Crystal, Space group, Theory, Modulus of elasticity in shear [GPa], Elastic modulus (E) [GPa]
Zr5Si3B, P63/mcm, GGA-PBE, 94, 230
Lu2ThS4, P2/m, r²SCAN, 44, 111